Simulation summary

When the (40-1) Lu12Sb3AsO28 surface (space group C2/m, no. 12) is calculated with r2SCAN, the surface energy is 1.25 J/m².
When the (010) ordered Cd0.25Zn0.75S surface (space group Cm, no. 8) (5.8-Å-thick slab) is calculated with r2SCAN+SOC (remark: doubtful: it includes the strain energy of another functional's geometry), the surface energy is 0.48 J/m².
We ran r2SCAN on the (100) SrPbLa2Ga2O8 surface (space group P21, no. 4) and found that its surface energy is 0.91 J/m².
We ran r2SCAN on the (101) YNiGe surface (space group Pnma, no. 62) (outermost layer Y2NiGe, subsurface NiGe) and found that its surface energy is 1.17 J/m².
When the (001) manganese monoboride surface (space group Cmcm, no. 63) (4.4-Å-thick slab) is calculated with r2SCAN, the surface energy is 2.97 J/m².
We ran r2SCAN on the (001) ordered AgIn0.5Ga0.5Te1.5Se0.5 surface (space group P1, no. 1) and found that its surface energy is 0.29 J/m².
We ran r2SCAN+rVV10 on the (112) BeSnSb2 surface (space group I-42d, no. 122) (remark: may be polar) and found that its surface energy is 0.78 J/m².
When the (101) tetragonal diiron boride surface is calculated with r2SCAN, the surface energy is 2.63 J/m².
We ran r2SCAN+rVV10 on the (001) Eu4As2O surface (space group I4/mmm, no. 139) (outermost layer Eu, subsurface As) and found that its surface energy is 0.72 J/m².
We ran HISS+SOC on the (010) Ga5AlP4As2 surface (space group Cm, no. 8) (5.8-Å-thick slab) (remark: doubtful: it includes the strain energy of another functional's geometry) and found that its surface energy is 0.91 J/m².
We ran r2SCAN on the (1-10) surface of Y8AgIn7O24 (space group P-1) and found that its surface energy is 1.15 J/m².
When the (111) wolframite-type indium vanadate surface (space group P2/c, no. 13) is calculated with r2SCAN, the surface energy is 0.84 J/m².
We ran r2SCAN on the (100) Ta4Co4AlGe3 surface (space group P-43m, no. 215) (NM calculation) and found that its surface energy is 2.55 J/m².
When the (10-10) wurtzite indium antimonide surface (outermost layer InSb, subsurface InSb) is calculated with r2SCAN+rVV10, the surface energy is 0.48 J/m².
When the (0001) surface of NiAs-type CrSb (space group P63/mmc) (ending in half a plane of Sb over Cr) is calculated with r2SCAN, the surface energy is 1.26 J/m².
We ran r2SCAN on the (101) BaMg2Ge2 surface (space group I4/mmm, no. 139) (outermost layer half a layer of Ba, subsurface Mg) and found that its surface energy is 0.83 J/m².